Calculated properties

Formula; Space group; Method; Result
LaMo2Re2Si2; Cmmm, no. 65; r2SCAN; cell volume V (14 atoms) 252.8 Å³
VGeAs; P4/nmm, no. 129; r2SCAN; cell volume V (Z = 2) 91.20 Å³
ZnSiSb2; I-42d, no. 122; HSE06; "cell volume V 440.5 Å³; number of formula units Z 4"
Ac2MgO4; I4/mmm; r2SCAN; cell volume V (56 atoms) 822.6 Å³
Rb2HfCl4Br2; I4/mmm, no. 139; LDA; "cell volume V 492.6 Å³; number of atoms in the cell 18; volume per atom 27.37 Å³"
SnGe5N8; R-3m, no. 166; MACE-MPA-0 (machine-learned potential); "cell volume V (hexagonal axes) 454.7 Å³; number of formula units Z 3"
Cs3KH4; Pm-3m; HSE06; "cell volume V (8 atoms) 246.7 Å³; volume per atom 30.84 Å³"
KBOF2; P21/c; r2SCAN+rVV10; cell volume V (60 atoms) 769.8 Å³
Mg17Zn9NiO27; R3m, no. 160; r2SCAN; cell volume V (hexagonal axes, Z = 3) 1526 Å³
ZrGeTe3Se; P2_1/m, no. 11; r2SCAN; "cell volume V 380.9 Å³; number of formula units Z 2"
Pd3NaAg2O6; P2/m, no. 10; LDA; "cell volume V (12 atoms) 154.5 Å³; volume per atom 12.88 Å³"
Al3InGa2Sb6; P1, no. 1; PET-OMAD-S (machine-learned potential); "cell volume V (Z = 1) 356.7 Å³; volume per atom 29.72 Å³"